{"compound": "film of Al(110) on Si3Ge(112) [diamond structure (110)]", "method": "r2SCAN+rVV10", "remark": "this method failed a lab check: work of separation", "work of separation [J/m^2]": 1.90}
{"compound": "Sr3Rh2O9", "space_group": "R-3c", "method": "r²SCAN", "DOS effective mass md* of the conduction band [mₑ]": 17, "300 K effective density of conduction-band states NC [per cm³]": 1.7e+21, "energy separation to the next conduction band of the same spin [eV]": 0.00, "hole effective mass [mₑ]": 4.9, "hole density-of-states effective mass [mₑ]": 13, "effective density of states in the valence band at 300 K [per cm³]": 1.2e+21}
{"compound": "BaNiZrS3", "space_group": "Cmcm", "method": "r²SCAN", "plasma frequency [eV]": 0.51, "rms electron group velocity at EF [×10⁵ m/s]": 1.39, "λ × ρ0 [×10⁻¹⁶ Ω m²]": 288, "plasma frequency along the direction where it is lowest [eV]": 0.22, "largest intraband plasma frequency [eV]": 0.68, "electrical resistivity times electron mean free path (ρ·λ) for transport along the best axis [×10⁻¹⁶ Ω m²]": 169}
{"compound": "ScCuSn2", "space_group": "Cmcm", "system": "119Sn Mössbauer spectrum", "method": "r²SCAN", "mean isomer shift δ with respect to CaSnO3 or SnO2 [mm/s]": 1.93}